AuSe2Br [Cm] was studied in r²SCAN+rVV10, where its interband absorption onset energy equals 0.42 eV, its solar absorptance αs (opaque) equals 52 %, its daylight transmission at 10 nm thickness equals 30 %, its width of the hyperbolic region equals 0.74 eV and its interband ε2 averaged over 800–2500 nm equals 11. Within PBEsol+D3, the (100) surface plane of ordered ZnS0.25Te0.75 [I-42m] (film 5.9 angstroms in thickness) (remark: doubtful: it includes the strain energy of another functional's geometry) is found to have a surface energy γ of 0.38 J/m². Within derived from DFT (r²SCAN), hexagonal Y2O2S is found to have a band gap of the r2SCAN starting point for G0W0 of 3.41 eV. Within r²SCAN, ordered Ba0.2Ca0.8Au [P4/mmm] is found to have an avg. Bader vol. (Ba) of 26.1 Å³, an avg. Bader vol. (Ca) of 13.9 Å³ and an avg. Bader vol. (Au) of 33.5 Å³. Within r²SCAN, CeGa [Cmcm] (remark: metallic, and in good metals electrons carry most of the heat) is found to have a K/G of 1.68, a P-wave velocity VP of 3.53 km s⁻¹, a transverse sound velocity of 2.03 km s⁻¹, an average speed of sound of 2.26 km s⁻¹, a Debye characteristic temperature of 226 K and a minimum lattice thermal conductivity of 0.48 W/m·K. Within r²SCAN, ordered Rb0.5Cs0.5Au2As0.75P0.25 [C222] is found to have an energy at which optical absorption first reaches 10 per micrometre of 1.578 eV, a R at 589 nm of 41.44 %, an imaginary refractive index (589 nm) of 2.120, a RI at 193 nm of 1.472 and an imaginary refractive index (193 nm) of 1.113. Within r²SCAN, Hf2CSn MAX phase [P63/mmc] is found to have a lowest zone-center optical phonon frequency (negative if imaginary) of 53.31 cm⁻¹. Ti3Mg2 [R-3m] (-2.4% biaxial strain in the (0001) plane, other dimensions held) was studied in EAM (force field), where its lowest zone-center optical phonon frequency (negative if imaginary) equals 180.0 cm⁻¹. InGeIrO6 [P-31c] (at 300 K) was studied in r²SCAN, where its cubic anharmonicity of the forces at classical thermal amplitudes as a percentage of the harmonic term equals 13, its percentage share of four-phonon interactions in the scattering of heat-conducting phonons equals 3 and its coherences' conductivity κC as a percentage of total lattice thermal conductivity equals 2. InB4O7 [Pmn21] was studied in HSE, where its calculated Eg^dir equals 1.75 eV. An interstitial Cu atom (Cu_i) in strontianite (SrCO3) [Pnma] (under the most favorable growth conditions for the defect) was studied in r²SCAN with HSE06 band edges (remark: further charges may be stable), where its formation energy with the Fermi level at midgap equals 2.71 eV. PuO(AsO4) [C2/c] was studied in r²SCAN, where its mh at 19° to [001] equals 6.5 m₀, its b-axis hole effective mass equals 11 m₀ and its hole effective mass at 19° from the normal to the bc plane equals 14 m₀. Ba2IrPtAl4 [Amm2] was studied in r²SCAN, where its atomic volume equals 24.3 Å3/atom. The (110) surface plane of Ba2TiIrO6 [Fm-3m] (terminated by a half layer of O over Ba2TiIrO2) was studied in r²SCAN, where its surface energy γ equals 1.38 J/m². CaY2SnO6 [R3] was studied in RPA@r²SCAN, where its ΔHf equals -3.19 eV atom⁻¹. Within r²SCAN+rVV10, the 237Np Mössbauer spectrum of Rb4La3NpSe8 [R-3m] is found to have an isomer shift (IS) at the Np site relative to NpAl2 of 24 mm/s. tetragonal Hf2Si (101)/tetragonal VNi3 (112) was studied in r²SCAN+rVV10, where its ideal work of separation (W_sep) equals 4.30 J/m², its d_min (film–substrate) equals 2.27 Å and its work function of Hf2Si minus that of VNi3 equals -1.63 eV. Within r²SCAN, SrAg4Ga [Cmmm] is found to have an avg. Bader vol. (Sr) of 19.7 Å³, an avg. Bader vol. (Ag) of 21.8 Å³ and an avg. Bader vol. (Ga) of 19.4 Å³. Within r²SCAN, YbCuSb [P63/mmc] is found to have a minimum Cu–Sb interatomic distance of 2.55 Å and a minimum Yb–Cu interatomic distance of 3.23 Å. Within r²SCAN, MgV4S8 [R-3m] is found to have a convex hull distance ΔE_hull of 57 meV atom⁻¹, a crystal binding energy relative to isolated atoms of 4.55 eV atom⁻¹ and a density of 3.35 g/cc. Within r²SCAN+rVV10, amorphous Ta57Ti43 oxide (remark: a learned potential made the glass) is found to have a density of 6.31 g/cc. CuGaTeSe [I212121] was studied in r²SCAN+rVV10, where its minimum Cu–Se interatomic distance equals 2.42 Å, its minimum Ga–Se interatomic distance equals 2.46 Å and its minimum Cu–Te interatomic distance equals 2.54 Å. Within r²SCAN, Mn4Al3Si5 [P4mm] is found to have an atomic volume of 13.8 Å3/atom. Ga27As26N [F-43m] was studied in r²SCAN shifted to the HSE06 gap, where its direct optical absorption coefficient α at λ = 589 nm equals 6.1 per μm and its theoretical maximum power conversion efficiency of a 0.5 μm thick solar cell from direct absorption equals 15.0 %. Within r²SCAN, the (10-1) surface plane of CsCeF5 [P21/c] (terminated by 3 F over 2 F, F, CsCeF3, Cs2Ce2F2, CsCeF3, F, 2 F and 2 F) is found to have a calculated surface band gap of 2.12 eV. Within GGA-PBEsol, Ca3NF3 [Pm-3m] is found to have an atomic volume of 15.4 Å3/atom. Ta3WMo4 [P4/mmm] was studied in r²SCAN, where its absorption cross section per particle volume (C_abs/V) for a small sphere immersed in water, 400 to 700 nm equals 12 μm²/μm³ and its absorption cross section per particle volume (C_abs/V) for a small sphere immersed in water, 700 to 1350 nm equals 4.2 μm²/μm³. Within r²SCAN + spin-orbit coupling, Ti5VMn4 [P4/mmm] is found to have an orbital moment of V for c-axis magnetisation of -0.019 μB and an orbital moment μL of V for spins parallel to the a axis of -0.020 μB. Within r²SCAN+rVV10, BaCdIn2Cl6 [R-3] is found to have an atomic volume of 31.0 Å3/atom. Within r²SCAN, SrPdAu [Imma] is found to have a resistivity–mean free path product along the worst axis of 27.7 ×10⁻¹⁶ Ω m². Na2LiTlBr4 [Cmcm] was studied in r²SCAN+rVV10, where its convex hull distance ΔE_hull equals 26 meV atom⁻¹, its crystal binding energy relative to isolated atoms equals 3.07 eV atom⁻¹, its density equals 4.35 g/cc and its ΔHf (incl. SOC) equals -1.522 eV atom⁻¹. amorphous Al55Si26P19 oxide was studied in r²SCAN+rVV10 (remark: a learned potential made the glass), where its Cahill-Pohl minimum thermal conductivity at 300 K equals 1.2 W/m·K, its high-temperature limit of the Cahill-Pohl minimum thermal conductivity equals 1.4 W/m·K, its longitudinal sound velocity vl equals 6.50 km s⁻¹ and its transverse elastic wave velocity equals 3.76 km s⁻¹.